{"formula": "TlNp₂Br₈", "sg": "P1̄", "xc": "r²SCAN+rVV10", "net magnetic moment [μB per formula unit]": 7.00}
{"formula": "RbAu2AsS4", "sg": "I222", "xc": "r²SCAN+rVV10", "net magnetic moment [μB per formula unit]": 0.00}
{"formula": "BaCu₂Ge₂", "sg": "C2/m", "xc": "r²SCAN", "net magnetic moment [μB per formula unit]": 0.00}
{"formula": "CrAs", "sg": "P6₃/mmc", "xc": "PBE", "net magnetic moment [μB per formula unit]": 0.00}